{"compound": "La2Pd3AuP4", "space_group": "P-4m2", "method": "r2SCAN", "bulk modulus [GPa]": 125}
{"compound": "Mg4ZnSe5", "space_group": "P2_1", "method": "r2SCAN+rVV10", "bulk modulus [GPa]": 54}
{"compound": "HfTi2Al5", "space_group": "I4/mmm", "method": "r2SCAN", "bulk modulus [GPa]": 118}
{"compound": "La2AsTe", "space_group": "P4/mmm", "method": "SevenNet-0 (machine-learned potential)", "bulk modulus [GPa]": 56}
{"compound": "CuBS2", "space_group": "I-42d", "method": "r2SCAN", "bulk modulus [GPa]": 123}
{"compound": "ZrAg5", "space_group": "P4/mmm", "method": "PBEsol", "bulk modulus [GPa]": 116}
{"compound": "inverse spinel MgIn2S4", "space_group": "Imma", "method": "r2SCAN", "bulk modulus [GPa]": 74}
{"compound": "B2 MgAg", "space_group": "Pm-3m", "method": "r2SCAN+D4", "bulk modulus [GPa]": 73, "experimental value": "bulk modulus = 65.5 GPa (beta', single crystal, 300 K, from single-crystal elastic constants)"}